{"compound": "La8CoCu2", "space_group": "C2/m, #12", "method": "r2SCAN", "Co local moment [μ_B]": 0.10}
{"compound": "Mo3Al2GeSi3", "space_group": "I4mm", "method": "r2SCAN+rVV10", "calculated VBM–CBM gap [eV]": 0.00}